Simulation summary

Ga2SbAs in I-42d was studied in DD-r2SCANH with spin-orbit coupling, where its excess of the least direct gap over the band gap by DD-r2SCANH equals 0.00 eV. AgGaO2 in Pna21 was studied in DD-r2SCANH with spin-orbit coupling, where its excess of the least direct gap over the band gap by DD-r2SCANH equals 0.08 eV. Ag2 Al2 S1 Te3 in C2 was studied in DD-r2SCANH with spin-orbit coupling, where its excess of the least direct gap over the band gap by DD-r2SCANH equals 0.00 eV. Within DD-r2SCANH, B2 Be1 O4 in Pc is found to have an excess of the least direct gap over the band gap by DD-r2SCANH of 0.11 eV. Al2 Na4 Nb1 O10 Ta1 in Pm was studied in DD-r2SCANH with spin-orbit coupling, where its excess of the least direct gap over the band gap by DD-r2SCANH equals 0.00 eV. Within DD-r2SCANH with spin-orbit coupling, Cd2GeI6 in R-3m is found to have an excess of the least direct gap over the band gap by DD-r2SCANH of 0.21 eV. Within DD-r2SCANH with spin-orbit coupling, Cs2TlP7 in Cm is found to have an excess of the least direct gap over the band gap by DD-r2SCANH of 0.10 eV. Cd3 F4 S1 in R-3m was studied in DD-r2SCANH with spin-orbit coupling, where its excess of the least direct gap over the band gap by DD-r2SCANH equals 0.00 eV. Within DD-r2SCANH with spin-orbit coupling, O4 Pb1 Zr1 in P2/c is found to have an excess of the least direct gap over the band gap by DD-r2SCANH of 0.18 eV.